formula  space group  system  functional  result
IrO<sub>3</sub>  R-3c  -1% equibiaxial strain in (11-20)  MACE-MPA-0 (machine-learned potential)  volume 11.2 Å³/atom
BaPd<sub>2</sub>Au<sub>10</sub>  Fmmm  -  r2SCAN  plasma frequency 4.31 eV; rms Fermi velocity 6.75 ×10⁵ m/s; resistivity times mean free path 19.0 ×10⁻¹⁶ Ω m²; lowest plasma frequency 3.79 eV; highest plasma frequency 4.56 eV; resistivity times mean free path along best axis 17.2 ×10⁻¹⁶ Ω m²